Computed values

DFT (r2SCAN) gives Mg4Ni5Sn6 (No. 160) a reflectance at a wavelength of 450 nm of 46 %, a reflectance at a wavelength of 550 nm of 51 %, a reflectance at a wavelength of 633 nm of 52 % and a reflectance at a wavelength of 650 nm of 53 %.
r2SCAN shifted to the HSE06 gap gives NaGeS2 (No. 10) a refractive index in the long-wavelength limit of 2.18, an ε∞ of 4.77, a refractive index at 589 nm of 2.33, a long-wavelength Δn of 0.116, a birefringence at 589 nm of 0.136 and a direct optical absorption onset E_onset at 1 μm⁻¹ of 2.36 eV.
PBE0 gives a zirconium-on-hafnium substitution neighboring interstitial hydrogen (Zr_Hf–H_i) in polar orthorhombic hafnium(IV) oxide (No. 29) a (1−/1+) level relative to the valence band maximum of 4.42 eV.
DFT (r2SCAN) gives Ca2Rh2Si (No. 15) an interband contribution to ε2 at 3 eV of 10 and an interband contribution to ε2 at 5 eV of 5.1.